DFT results

t-BaF4Sn was studied in HSE06 hybrid DFT, where its computed band gap equals 4.6 eV. AgCl6Rb2Rh in Fm-3m was studied in HSE06 hybrid DFT, where its computed band gap equals 2.3 eV. AgZnN in F-43m was studied in DFT (PBEsol), where its computed band gap equals 0.0 eV. AsPd2 in C2/c was studied in DFT (PBEsol), where its computed band gap equals 0.0 eV. In the lab, AsPd2 (Fe2P type (C22), P-62m) shows a band gap of 0 eV (a metal, no gap). A 2D sheet of CdSc2Se4 was studied in DFT (PBEsol), where its computed band gap equals 1.3 eV. GeNiSiTh in Cmcm was studied in DFT (PBEsol), where its computed band gap equals 0.0 eV. Within RPBE, Br3CsV in P6_3/mmc (remark: not the ground state) is found to have a computed band gap of 0.5 eV. YScIn2Al2N6 in P3m1 (1 + 1 superlattice) was studied in DFT (PBE), where its computed band gap equals 1.5 eV. Within DD-r²SCANH with spin-orbit coupling, corundum-type Mg4O9Ta2 is found to have a computed band gap of 7.3 eV. Within r²SCAN+rVV10, Ba3ClI5 in Amm2 is found to have a computed band gap of 3.4 eV. La2HfN2Se2 in I4/mmm was studied in an optimally tuned hybrid with spin-orbit coupling, where its computed band gap equals 1.9 eV. Li2BeF4 in Fddd was studied in HSE06 hybrid DFT, where its computed band gap equals 10.5 eV.